Computed values

At the DFT (r2SCAN) level, amorphous (Ta2O5)0.282(GeO2)0.513(HfO2)0.205 (remark: a learned potential made the glass) shows a dielectric constant κ (static) of 12.227.